Calculated properties

MgIr2Si (Cmcm) by r²SCAN => lightness in the CIE L*a*b* color space 73, CIELAB a* -2, b* coordinate in CIELAB colour space -3, C* (CIELAB color) 4
rhombohedral O12 W1 Y6 (R-3), C dopant on an O site, 18f (0.04, 0.18, 0.89), growth conditions giving the lowest defect formation energy by r²SCAN with HSE06 band edges (remark: further charges may be stable) => defect formation energy of the -2 charge state for EF at the valence band edge 9.71 eV
trigonal Hf1 Pt2 S4 Se2 (P-3m1), cell parameters taken from HfSn2S4Se2 by r²SCAN+rVV10 => nearest-neighbor distance averaged over all atoms 2.497 angstrom, mean Pt-site bond distance (CN = 6) 2.473 angstrom
monoclinic Ir1 S5 Y6 (C2/m) by r²SCAN => mean Bader effective charge QB of Y 1.77 e, mean Bader effective charge QB of Ir -2.65 e, mean Bader effective charge QB of S -1.60 e